Simulation summary

Formula, Space group, Case, Theory, Average outward displacement of the defect's nearest neighbors [Å], Maximum change in position of a host atom [Å]
Li3NbO4 (lithium niobium oxide), Pmn2_1, "neutral antisite Li on the Nb sublattice, 32 atoms per supercell", hybrid DFT (HSE06), 0.085, 0.229